Simulation summary

Compound	Space group	System	Method	Remark	Defect formation energy [eV]
cubic ordered Cd0.875Zn0.125Te	F-43m	neutral Cd vacancy (VCd), 4a site (0, 0, 0), Cd-rich conditions	r²SCAN+rVV10	-	2.67
tetragonal ordered BaMg0.5Zn1.5Al2	P-4m2	neutral Al vacancy (VAl) (site 1 of 3), 30 atoms per supercell, pure elements as reference	PET-MAD-S 1.6 (machine-learned potential)	-	1.23
trigonal Ga1 In5 Se6	P3m1	neutral In vacancy (VIn) (site 2 of 5), 36 atoms per supercell, pure elements as reference	r²SCAN+D3(BJ)	doubtful	2.91
hexagonal Pt1 V3 Zr2	P6_3/mmc	neutral Pt antisite on the Zr site (Pt_Zr), 36 atoms per supercell, pure elements as reference	r²SCAN	-	0.04
hexagonal Ge1 Mn2	P6_3/mmc	neutral Ge vacancy (VGe), Ge-rich limit	r²SCAN	ends as Mn on Ge's site beside a vacancy of Mn	1.03
TiNb2Zn6	P6/mmm	neutral Ti-on-Nb antisite, 27-atom cell, from the pure elements	PET-OMAD-S (machine-learned potential)	-	-0.53
tetragonal In2 Pd9 Ta1	P4/mmm	neutral Pd vacancy (VPd), Wyckoff position 2e at (0, 0.5, 0.5), Pd-rich limit	r²SCAN	-	1.28
orthorhombic Ni1 O4 S1	Cmcm	neutral Ni vacancy (VNi), Ni-rich limit	r²SCAN	-	5.04
orthorhombic ordered In0.2Ga0.4Al0.4N	Imm2	neutral In antisite on the Ga site (InGa), 30 atoms per supercell, pure elements as reference	HSE06	-	1.58
monoclinic As1 S1 Sn4 Te2	P2/m	neutral S antisite on the Te site (STe) (site 1 of 2), 32 atoms per supercell, pure elements as reference	GGA-PBEsol	-	-0.15
triclinic O18 Sr1 V13	P1	neutral Sr vacancy (Vac_Sr), Sr-rich limit	r²SCAN+U	-	4.87
InAlP2	P-4m2	neutral P-on-In antisite, 32-atom cell, from the pure elements	PET-OMAD-S (machine-learned potential)	-	1.83
In3Ga2As2Sb3	Imm2	neutral As vacancy (next to 4 Ga), 30-atom cell, from the pure elements	OFR2	doubtful: it includes the strain energy of another functional's geometry	2.63
L21 Co2TiSi	-	neutral Si vacancy (VSi), Si-rich limit	r²SCAN	ends as Co on Si's site beside a vacancy of Co	3.05
tetragonal In2 Pd1 Rh1	P4/mmm	neutral Pd antisite on the Rh site (PdRh), 32 atoms per supercell, pure elements as reference	HSE06	doubtful: it includes the strain energy of another functional's geometry	0.03
C9H17NO6	P21	neutral N vacancy, N-rich	r²SCAN+rVV10	-	2.93